At the r2SCAN level, Ti2Pt2InSb (space group No. 122) shows an electron effective mass of 1.10 m_e.
According to r2SCAN, MgZrPt2Zn2 (space group P-3m1) has a mean Bader charge (Mg) of 1.61 e, a mean Bader charge (Zr) of 1.75 e, a mean Bader charge (Pt) of -1.76 e and a mean Bader charge (Zn) of 0.08 e.
At the r²SCAN shifted to the HSE06 gap level, Mg2GaSbN4 (space group Pmn21) shows a refractive index at 589 nm (along a) of 2.34, a refractive index at 589 nm (along b) of 2.27 and a refractive index at 589 nm (along c) of 2.33.
At the HSE06 level, ordered Ba0.8Ca0.2S (space group No. 166) shows a density of 4.040 g/cm³, a mean distance to the nearest neighbour of 3.118 Å, a lattice constant a of 4.428 Å, a lattice constant c of 54.44 Å and a mean distance from the S site to its 6 nearest neighbours of 3.137 Å.
According to r2SCAN, CsK2IrO4 (space group No. 139) has an electron density of states mass of 2.0 m_e, an effective density of conduction states at 300 K of 7.2e+19 per cm³, a distance to the next conduction band of its spin of 0.43 eV, a hole mass of 13 m_e, a hole density of states mass of 24 m_e and an effective density of valence states at 300 K of 2.9e+21 per cm³.
At the r²SCAN+U level, CoMnCrO4 (space group Imma) shows a distance to the next valence band of its spin of 0.00 eV.
At the r²SCAN+rVV10 level, Ga7BN8 (space group No. 8) shows a bulk modulus of 213 GPa.
At the revPBE level, wurtzite cadmium(II) selenide (remark: of the electrons alone, at long wavelengths) shows a refractive index of 2.74 and a birefringence of 0.0129. As measured, it has a refractive index of 2.45 and a size of the birefringence of 0.0195 (single crystal, at 2600 nm).
According to SCAN, bismuth ruthenium oxide pyrochlore has a volume of 13 Å³/atom.
According to HSE06, Hf on Al's site next to interstitial H in wurtzite AlN (space group P63mc) has a metastable transition level above valence band (+2/+1) of 3.43 eV, a metastable transition level below conduction band (+2/+1) of 2.17 eV, a metastable transition level above valence band (+1/0) of 1.34 eV and a metastable transition level below conduction band (+1/0) of 4.26 eV.
According to r2SCAN, ordered W1.5Mo1.5Al (space group No. 155) has an interband ε2 (0.5 eV) of 48, an interband ε2 (0.75 eV) of 50, an interband ε2 (1 eV) of 41, an interband ε2 (1.25 eV) of 45, an interband ε2 (1.5 eV) of 36 and an interband ε2 (2 eV) of 31.
According to DD-RSH-CAM, ScInAl2N4 (space group No. 166) (at 2.5 GPa) has a theoretical band gap of 3.1 eV.
At the r²SCAN+rVV10 level, K2CoSe2 (space group Ibam) shows an electron mass (along c) of 5.8 m_e, an electron mass (along a) of 46 m_e and an electron mass (along b) of 47 m_e.
According to r²SCAN+rVV10, CuPdF4 (space group P21/c) (at 300 K) has a median free path (heat carriers) of 7.4 nm, a median speed (heat carriers) of 2.2 km/s and a median lifetime (heat carriers) of 3.3 ps.
At the HSE06 level, K2CaH3F (space group Immm) (-0.5% biaxial strain in the (001) plane) shows a longest distance from H to its first shell of neighbours of 2.298 Å and a strain normal to the (001) plane of 0.275 %.
At the r2SCAN level, Sc2AgGe2 (space group No. 127) shows a permittivity at 633 nm (ε1) of 4.5 and a permittivity at 633 nm (ε2) of 16.
At the HSE06 level, La3MnInS7 (space group No. 173) shows a theoretical least direct gap of 3.15 eV.
At the r²SCAN+SOC level, In4GeS4 (space group No. 205) shows a undoped Seebeck coefficient with scattering by density of states (900 K) of -860 μV/K.
At the r²SCAN+rVV10 level, BiAsTeSe2 (space group No. 160) (at 300 K) shows a median speed (heat carriers along the worst direction) of 1.2 km/s and a median lifetime (heat carriers along the worst direction) of 66 ps.
According to r2SCAN, monoclinic zirconium(IV) molybdate (space group No. 15) has an electron Frohlich coupling of 2.83, an electron polaron binding of 215 meV, an electron polaron mass of 3.3 m_e and a mean longitudinal polar phonon of 73 meV.
According to r2SCAN, CaInGa6 (space group No. 25) has a bulk modulus of 53 GPa.
According to r2SCAN, Ag2ZnAl3 (space group No. 194) has a plasma frequency of 6.35 eV, a rms Fermi velocity of 8.42 ×10⁵ m/s, a resistivity times mean free path of 11.2 ×10⁻¹⁶ Ω m², a lowest plasma frequency of 5.41 eV, a highest plasma frequency of 6.77 eV and a resistivity times mean free path along best axis of 9.89 ×10⁻¹⁶ Ω m².
At the r2SCAN level, CoAuS2 (space group R-3m) (at 300 K) shows a cubic forces at classical thermal displacements percent of harmonic of 14, a four phonon percent of heat carrying phonons scattering of 17 and a tunnelling percent of conductivity of 0.00.
At the r2SCAN level, SrLaB12 (space group No. 123) shows a reflectance (450 nm) of 29 %, a reflectance (550 nm) of 26 %, a reflectance (633 nm) of 18 % and a reflectance (650 nm) of 16 %.
According to r²SCAN+U, FeAu2ScO6 (space group C2/c) has an elastic constant (C44) of 23.4 GPa, an elastic constant (C55) of 63.3 GPa, an elastic constant (C66) of 74.8 GPa, an elastic constant (C15) of 76.1 GPa, an elastic constant (C25) of 9.3 GPa and an elastic constant (C35) of 16.3 GPa.
At the HSE12 level, ZnInAlSeTe3 (space group P1) shows a theoretical smallest direct gap of 2.397 eV, a hole mass (harmonic mean over directions) of 0.303 m_e, a shear modulus (Hill average) of 19.44 GPa, a Young's modulus (Hill average) of 48.57 GPa, a Poisson's ratio (Hill average) of 0.249 and a longitudinal speed of sound in a polycrystal of 3.361 km/s.
According to r²SCAN with hybrid band edges, amorphous Y0.5Zr0.5O1.27N0.32 on GaN (remark: a learned potential made the glass; this method failed a lab check: barrier for electrons) has an electron barrier of 1.236 eV.
According to r2SCAN, ordered Zr0.8Ti0.2In (space group No. 123) has a states at the Fermi level per eV per atom of its element (Zr 4d) of 0.85, a states at the Fermi level per eV per atom of its element (Ti 3d) of 0.82, a states at the Fermi level per eV per atom of its element (In 5s) of 0.020 and a states at the Fermi level per eV per atom of its element (In 5p) of 0.16.
At the r²SCAN with HSE06 band edges level, S_N in yttrium cyanamide (Y2(CN2)3) (space group No. 167) (in equilibrium with the phases into which the crystal would decompose) shows a formation energy with Fermi level in mid gap of 2.81 eV.
According to r2SCAN, half-Heusler HoPtBi has an absorption of a small sphere in water (400 to 700 nm) of 10 μm²/μm³ and an absorption of a small sphere in water (700 to 1350 nm) of 2.5 μm²/μm³.
At the r²SCAN+rVV10 level, CdBeTe2 (space group No. 122) (at 300 K) shows a lattice thermal conductivity of 6.6 W/(m K), an isotopically pure lattice thermal conductivity of 6.7 W/(m K), a lattice thermal conductivity in 100 nm grains of 2.9 W/(m K), a lattice thermal diffusivity of 4.8 mm²/s, an isochoric heat capacity of 1.36 MJ/(m³ K) and a heat capacity weighted anharmonic linewidth percent of frequency of 0.82.
At the r2SCAN level, Mg3Rh2PtIn3 (space group P-62m) shows a wavelength (dip in reflectance) of 480 nm and a reflectance (dip in reflectance) of 42 %.